{"formula": "Y4PdAl", "sg": "F-43m, #216", "xc": "DFT (r2SCAN)", "imaginary part of the interband dielectric function at 0.5 eV": 63, "imaginary part of the interband dielectric function at 0.75 eV": 33, "imaginary part of the interband dielectric function at 1 eV": 34, "imaginary part of the interband dielectric function at 1.25 eV": 30, "imaginary part of the interband dielectric function at 1.5 eV": 24, "imaginary part of the interband dielectric function at 2 eV": 18}